Computed values

We ran r2SCAN+U on trigonal CrDyTeO6 [P-31c, #163] and found that its unit-cell volume is 220.5 Å³, its number of atoms in the cell is 18 and its volume per atom is 12.25 Å³.
We ran HSE06 hybrid DFT on cubic Ni2Mn [Fd-3m, #227] (remark: not the ground state) and found that its unit-cell volume is 300.6 Å³, its number of formula units Z is 8 and its volume per atom is 12.52 Å³.